[HSE06] hexagonal tantalum digermanide (space group P6222): conventional cell volume = 143.6 Å³, number of formula units Z = 3
[PBEsol] Sn6Ge8SiC5 (space group Pm): unit cell volume = 398.0 Å³, number of formula units Z = 1, volume per atom = 19.90 Å³
[PET-OMat-S (machine-learned potential)] rhombohedral HfSc3Zn2Al6 (space group R3m): cell volume (hexagonal axes, 36 atoms) = 633.8 Å³
[PBE] Te2SO9 (space group Cmmm): volume of the unit cell = 326.6 Å³, number of atoms in the cell = 24, volume per atom = 13.61 Å³
[r2SCAN+rVV10] Pb5HfO8 (space group P21212): unit cell volume (28 atoms) = 498.1 Å³
[Stillinger-Weber (force field)] trigonal ordered ZnS0.25Se0.25Te0.5 (space group P3m1): volume of the unit cell (16 atoms) = 398.8 Å³, volume per atom = 24.93 Å³
[PBE] tetragonal CoAl2Si (space group P42/mnm): unit cell volume = 237.9 Å³, number of atoms in the cell = 16
[PET-MAD-S 1.6 (machine-learned potential)] tetragonal FrAgCuPo2 (space group I-4m2) (remark: doubtful: it relaxed to a cell whose proportions differ from the given one's by over 8%): unit cell volume = 330.3 Å³, number of formula units Z = 2, volume per atom = 33.03 Å³